Computed values

Task: estimate the SevenNet-0+D3(BJ) (machine-learned potential) result for Ti3HfSe8 (P1) (remark: doubtful: it relaxed to a cell whose proportions differ from the given one's by over 8%).
Answer: cell volume 243.5 Å³ and number of formula units Z 1

Task: estimate the r2SCAN+rVV10 result for Tl2TeI2Br4 (I4/m).
Answer: cell volume 623.0 Å³ and number of formula units Z 2

Task: estimate the PET-OMat-S (machine-learned potential) result for Al2AsP (P3m1).
Answer: cell volume 177.3 Å³ and number of atoms in the cell 8

Q: What does DFT (r2SCAN) give for Sr2LaV2O7 (Cmcm)?
A: The cell volume (48 atoms) is 605.8 Å³.